Computed values

r2SCAN predicts that ZrCa$_{2}$F$_{8}$ in I-42m, #121 (remark: signs depend on the cell's orientation) has a 41 component of the linear electro-optic tensor r of 0.80 pm/V and a 63 component of the linear electro-optic tensor r of 0.77 pm/V. r2SCAN and r2SCAN+rVV10 gives C$_{5}$H$_{11}$KO$_{8}$S in P2$_{1}$, #4 (remark: signs depend on the cell's orientation) a 32 component of the linear electro-optic tensor r of -0.35 pm/V, a 12 component of the linear electro-optic tensor r of 0.29 pm/V, a 63 component of the linear electro-optic tensor r of 0.20 pm/V, a 41 component of the linear electro-optic tensor r of -0.10 pm/V, a 22 component of the linear electro-optic tensor r of -0.10 pm/V and a 61 component of the linear electro-optic tensor r of 0.09 pm/V.